- K2Sn2PSb (space group P3m1): rev-vdW-DF2 cell volume 202.1 Å³, number of formula units Z 1
- orthorhombic Hf<sub>2</sub>Pd<sub>2</sub>SiGe<sub>3</sub> (space group Amm2, #38): r²SCAN unit-cell volume (16 atoms) 274.3 Å³